Be2ThGe2 (No. 139) was studied in DFT (r2SCAN), where its calculated density equals 7.89 g/cm^3, its cohesive energy of the solid equals 4.60 eV/atom and its DOS(E_F) equals 0.246 per eV per atom.

Ti2LiNa3O6 (No. 15) was studied in hybrid DFT (HSE06), where its volume equals 10.3 Å3/atom.